DFT results

DFT-r2SCAN gives ScHfCo10 [Pmmm] a magnitude of the Hf quadrupole coupling constant of 2262 MHz and a maximum hafnium nuclear quadrupole resonance (NQR) frequency of 485 MHz.
DFT-r2SCAN gives C1 Hf1 Se1 Zr1 [P$\bar{3}$m1, #164] a magnitude of the Zr quadrupole coupling constant of 9.28 MHz, a maximum zirconium nuclear quadrupole resonance (NQR) frequency of 2.78 MHz, an electric field gradient V$_{zz}$ at Se of 8.03 ×10²¹ V/m² and a η of the EFG at Se of 0.00.
DFT-r2SCAN predicts that Mg2 Ni1 Pd1 Rh2 Zn2 [P$\bar{4}$m2, #115] has a magnitude of the Ni quadrupole coupling constant of 1.14 MHz, a maximum nickel nuclear quadrupole resonance (NQR) frequency of 0.568 MHz, an electric field gradient V$_{zz}$ at Pd of 0.66 ×10²¹ V/m², a η of the EFG at Pd of 0.00, a magnitude of the Pd quadrupole coupling constant of 10.5 MHz and a maximum palladium nuclear quadrupole resonance (NQR) frequency of 3.14 MHz.
DFT-r2SCAN gives KDyMo2O8 [Pbcn] a magnitude of the Mo quadrupole coupling constant of 4.62 MHz and a maximum molybdenum nuclear quadrupole resonance (NQR) frequency of 1.34 MHz.
r2SCAN+U predicts that Ac1 Co3 F12 K2 [R$\bar{3}$, #148] has a magnitude of the Co quadrupole coupling constant of 97.7 MHz, a maximum cobalt nuclear quadrupole resonance (NQR) frequency of 19.8 MHz, an electric field gradient V$_{zz}$ at Ac of 33.1 ×10²¹ V/m² and a η of the EFG at Ac of 0.00.
DFT-r2SCAN predicts that Ni3InSnS2 [R-3m] has a magnitude of the S quadrupole coupling constant of 4.25 MHz and a maximum sulfur nuclear quadrupole resonance (NQR) frequency of 2.13 MHz.
DFT-r2SCAN gives TlSrIO6 [P-31c] a magnitude of the O quadrupole coupling constant of 8.46 MHz and a maximum oxygen nuclear quadrupole resonance (NQR) frequency of 2.40 MHz.
DFT-r2SCAN gives Co1 Hf1 Sc1 Si2 [C2/m, #12] a magnitude of the Hf quadrupole coupling constant of 1050 MHz, a maximum hafnium nuclear quadrupole resonance (NQR) frequency of 214 MHz, an electric field gradient V$_{zz}$ at Co of 4.80 ×10²¹ V/m², a η of the EFG at Co of 0.84, a magnitude of the Co quadrupole coupling constant of 48.8 MHz and a maximum cobalt nuclear quadrupole resonance (NQR) frequency of 9.67 MHz.